DFT results

Calculations on SrSnS3 (R-3) with HSE06 yield a cell volume V (hexagonal axes, Z = 6) of 775.4 Å³ and a volume per atom of 25.85 Å³.
Calculations on niobium dioxide fluoride (Amm2) with PBEsol yield a volume of the conventional unit cell of 238.2 Å³, a number of atoms in the cell of 16 and a volume per atom of 14.89 Å³.
With MACE-MPA-0 (machine-learned potential), we obtain for Zr3IrRh2Zn3 (P-62m) a volume of the unit cell of 155.0 Å³ and a number of formula units Z of 1.
With SCAN+rVV10, we obtain for ScCu4Ga (F-43m) a unit cell volume of 317.3 Å³ and a number of atoms in the cell of 24.
With r2SCAN, we obtain for Hf5Zn3 (P4/mmm) a unit cell volume of 152.4 Å³, a number of atoms in the cell of 8 and a volume per atom of 19.05 Å³.
With r2SCAN, we obtain for CaPtIn6 (P4/mmm) a volume of the unit cell of 202.4 Å³ and a number of atoms in the cell of 8.
With PBE, we obtain for Cs2PbSnI3Cl3 (Pmmm) a volume of the unit cell of 442.9 Å³ and a number of atoms in the cell of 10.
Calculations on caesium magnesium chloride (P63/mmc) with r2SCAN+rVV10 yield a cell volume (Z = 2) of 272.8 Å³ and a volume per atom of 27.28 Å³.
Calculations on molybdenum diarsenide (I4/mmm) with rev-vdW-DF2 yield a unit cell volume of 99.35 Å³ and a number of formula units Z of 2.
Calculations on IrNi3Cu3Al (R3m) with r2SCAN yield a unit-cell volume (hexagonal axes, 24 atoms) of 280.9 Å³.
With PBE, we obtain for CaNb2Se6 (P42/mnm) a unit cell volume of 489.8 Å³, a number of atoms in the cell of 18 and a volume per atom of 27.21 Å³.
With revPBE, we obtain for La2CoCuSb4 (P-4m2) (remark: doubtful) a volume of the conventional unit cell of 206.4 Å³, a number of atoms in the cell of 8 and a volume per atom of 25.80 Å³.